According to optPBE-vdW, ScZrBi (I4/mmm) has a density of states within about 0.2 eV of the Fermi level of 1.129 states/eV per atom.
According to DFT (r2SCAN), YZrB4 (P6/mmm) has a formation energy of -0.9 eV/atom.